formula  space group  theory  remark  result
AsCuIn₂Se₂  I4̄m2  MACE-MPA-0 (machine-learned potential)  -  unit-cell volume (Z = 2) 322.3 Å³
BGa₃P₄  R3m  HSE  -  unit-cell volume (hexagonal axes, 24 atoms) 435.7 Å³
BaO₂Pb  Pmc2₁  r²SCAN+D3(BJ)  -  unit-cell volume (Z = 2) 157.3 Å³
Al₆Ba₂InMg  C222  MS2  -  unit-cell volume (20 atoms) 490.4 Å³
As₂Ga₃Sb  P3m1  DFT-LDA  -  unit-cell volume 144.6 Å³; number of atoms in the cell 6; volume per atom 24.10 Å³
Ag₃Hg₂In₃Te₈  P4̄  r²SCANh  -  unit-cell volume 547.5 Å³; number of formula units Z 1
C₁₀H₈MnN₁₄  P1̄  r²SCAN+rVV10  -  unit-cell volume 727.3 Å³; number of atoms in the cell 66
InLaSr₂  Fm3̄m  GGA-PBEsol  -  unit-cell volume (16 atoms) 573.7 Å³
O₈Pb₃Sr₂  C2/m  MACE-MPA-0 (machine-learned potential)  -  unit-cell volume (Z = 2) 441.1 Å³
Mg₃RuZr₂  P4/mmm  PET-OMat-S (machine-learned potential)  -  unit-cell volume 125.8 Å³; number of atoms in the cell 6
rhombohedral dysprosium oxyfluoride  -  MACE-MPA-0 (machine-learned potential)  -  unit-cell volume (hexagonal axes, 18 atoms) 242.6 Å³; volume per atom 13.48 Å³
BaGaLiN₂  C2/m  r²SCAN  -  unit-cell volume (Z = 4) 286.0 Å³
AlMn₃Ti₂  Cmmm  r²SCAN  doubtful  unit-cell volume 172.1 Å³; number of atoms in the cell 12
CuLaYZn  F4̄3m  r²SCAN  -  unit-cell volume 379.2 Å³; number of formula units Z 4
Cu₄Mg₄Sb₃Sn  P4̄3m  GGA-PBEsol  -  unit-cell volume 233.4 Å³; number of formula units Z 1
α-Fe2O3  R-3c  HSE  -  unit-cell volume (hexagonal axes, Z = 6) 300.9 Å³
CoTeY₃  P2₁/m  r²SCAN  -  unit-cell volume 260.2 Å³; number of formula units Z 2
BaCu2TiSe4  Pbcm  HSEsol  -  unit-cell volume (32 atoms) 771.8 Å³
C₂Hf₃S₂Sc  P3m1  optB86b-vdW  -  unit-cell volume (8 atoms) 118.6 Å³; volume per atom 14.82 Å³
AlN₆Sc₅  C2/m  GGA-PBEsol  -  unit-cell volume 257.2 Å³; number of formula units Z 2
Hg₃S₂Se  C2/c  PET-OMat-S (machine-learned potential)  -  unit-cell volume 727.0 Å³; number of formula units Z 4; volume per atom 30.29 Å³
Nb₂VW₃  P4/mmm  r²SCAN  -  unit-cell volume 96.21 Å³; number of atoms in the cell 6
Al₂Ga₃P₃Se₃  Pm  rSCAN  -  unit-cell volume 247.7 Å³; number of atoms in the cell 11
BaMnP  P4/nmm  DFT-LDA  -  unit-cell volume 141.1 Å³; number of atoms in the cell 6
Ga₄Rh₃  R3̄m  r²SCAN  -  unit-cell volume (hexagonal axes) 310.8 Å³; number of formula units Z 3
AsBiCdSn  R3m  GGA-PBE  -  unit-cell volume (hexagonal axes, 12 atoms) 407.7 Å³; volume per atom 33.98 Å³
zircon-type ZrSiO₄  -  PET-OMAD-S+D3(BJ) (machine-learned potential)  -  unit-cell volume (Z = 4) 258.3 Å³
Ga₃Ti₄Zn  Fmmm  r²SCAN  -  unit-cell volume 491.5 Å³; number of atoms in the cell 32
AgGa₃  P4/mmm  HSEsol+SOC  -  unit-cell volume (Z = 1) 68.08 Å³; volume per atom 17.02 Å³
Au₂Ta  P6₃/mmc  PET-OMat-S (machine-learned potential)  -  unit-cell volume 107.7 Å³; number of formula units Z 2
N₄Sc₂Zr₃  P3̄m1  r²SCAN  -  unit-cell volume (9 atoms) 120.6 Å³; volume per atom 13.40 Å³
Ga₂LaPt₃  P6/mmm  r²SCAN  -  unit-cell volume 109.8 Å³; number of atoms in the cell 6